Computed values

HfZrO4 (C2/m) by PBE -> unit-cell volume (24 atoms) 262.4 Å³
Li4BaAs2 (lithium barium arsenide) (R-3m) by SevenNet-l3i5 (machine-learned potential) -> unit-cell volume (hexagonal axes, Z = 3) 436.1 Å³, volume per atom 20.77 Å³